DFT results

- ordered GeTe0.5Se0.5 [R-3m]: r2SCAN, harmonic lowest optical phonon at Γ (negative if imaginary) by r2SCAN -119 cm⁻¹, highest phonon at Γ without the LO shift by r2SCAN 169 cm⁻¹, lowest phonon among the waves that double the cell (negative if imaginary) by r2SCAN -72 cm⁻¹, most imaginary phonon (negative, or 0 if there is none) by r2SCAN -119 cm⁻¹, top of the phonon spectrum by r2SCAN 190 cm⁻¹
- CdPd2Sr2 [Immm]: r2SCAN, harmonic lowest optical phonon at Γ (negative if imaginary) by r2SCAN 77 cm⁻¹, highest phonon at Γ without the LO shift by r2SCAN 149 cm⁻¹, lowest phonon among the waves that double the cell (negative if imaginary) by r2SCAN 45 cm⁻¹, most imaginary phonon (negative, or 0 if there is none) by r2SCAN 0 cm⁻¹, top of the phonon spectrum by r2SCAN 157 cm⁻¹, mean phonon frequency by r2SCAN 96 cm⁻¹